amorphous HfSiO4/Pt3Mg interface
functional: r2SCAN with HSE06 band edges
remark: a learned potential made the glass; doubtful
E_F − E_v at the interface: 4.34 eV

Ba3LaIrO6 (R-3c, #167), electrons in the conduction band
functional: HSE06+SOC
S (900 K, doping 1e+18 cm⁻³): -678 uV/K
S (900 K, doping 1e+19 cm⁻³): -480 uV/K
S (900 K, doping 1e+20 cm⁻³): -284 uV/K
S (900 K, doping 1e+21 cm⁻³): -102 uV/K

BiCuZrS4 (Imma, #74), positive charge carriers (holes)
functional: r2SCAN+SOC
remark: The undoped crystal's own electrons and holes change the coefficient by 10 μV/K or more up to 10¹⁹ per cm³ at 600 K and up to 10²⁰ at 900 K, and the second set's often at heavier doping and lower temperature too. Those values, of which some even have their sign reversed, hang on the gap, and on giving electrons and holes the same relaxation time. r2SCAN usually makes a gap too narrow. HSE06 gives these bands a gap of 0.87 eV
S (900 K, doping 1e+18 cm⁻³): -89 uV/K
S (900 K, doping 1e+19 cm⁻³): 89 uV/K
S (900 K, doping 1e+20 cm⁻³): 269 uV/K
S (900 K, doping 1e+21 cm⁻³): 118 uV/K

Au2InSn (R3m)
functional: r²SCAN
remark: doubtful
density of states N(E) averaged over approximately E_F ± 0.4 eV: 0.361 states/eV per atom